Calculated properties

B2CrO6Y (space group R-3)
functional: r2SCAN+U
elastic constant C15: -22.1 GPa

B4CO4 (space group I-4)
functional: DFT (r2SCAN)
elastic constant C16: -56.9 GPa

NO2SiY (space group Cmcm)
functional: DFT (r2SCAN)
elastic constant C44: 115 GPa
elastic constant C55: 95.8 GPa
elastic constant C66: 52.3 GPa

Sb2ScTi3 (space group I4mm)
functional: DFT (r2SCAN)
elastic constant C11: 126 GPa
elastic constant C12: 64.5 GPa
elastic constant C13: 67.4 GPa
elastic constant C33: 188 GPa
elastic constant C44: 40.4 GPa
elastic constant C66: 101 GPa

Hf2Ni12P7 (space group P-6)
functional: DFT (r2SCAN)
elastic constant C11: 320 GPa
elastic constant C12: 171 GPa
elastic constant C13: 151 GPa
elastic constant C33: 306 GPa
elastic constant C44: 81.6 GPa

GeLaNZn2 (space group Cmcm)
functional: DFT (r2SCAN)
elastic constant C44: 68.3 GPa
elastic constant C55: 36.5 GPa
elastic constant C66: 38.6 GPa

Ba2InSn2 (space group C2/m)
functional: DFT (r2SCAN)
elastic constant C44: 22.9 GPa
elastic constant C55: 19.7 GPa
elastic constant C66: 16.9 GPa
elastic constant C15: -1.4 GPa
elastic constant C25: 2.5 GPa
elastic constant C35: -1.1 GPa

FeO (space group C2/m)
functional: r2SCAN+U
elastic constant C11: 313 GPa
elastic constant C12: 122 GPa
elastic constant C13: 142 GPa
elastic constant C22: 180 GPa
elastic constant C23: 150 GPa
elastic constant C33: 275 GPa

In3Mg4 (space group P63/m)
functional: DFT (r2SCAN)
elastic constant C11: 61.2 GPa
elastic constant C12: 37.2 GPa
elastic constant C13: 33.9 GPa
elastic constant C33: 64.6 GPa
elastic constant C44: 6.1 GPa

FeO6Sc2Sn (space group P1)
functional: r2SCAN+U
elastic constant C44: 58.0 GPa
elastic constant C55: 73.8 GPa
elastic constant C66: 73.8 GPa
elastic constant C14: -0.2 GPa
elastic constant C15: 3.6 GPa
elastic constant C16: 2.8 GPa

AgS2SeY4 (space group P2/m)
functional: DFT (r2SCAN)
elastic constant C46: 22.9 GPa

Hf5ZrN6 (space group C2/m)
functional: DFT (r2SCAN)
elastic constant C44: 203 GPa
elastic constant C55: 201 GPa
elastic constant C66: 165 GPa
elastic constant C15: -53.3 GPa
elastic constant C25: 51.9 GPa
elastic constant C35: 0.9 GPa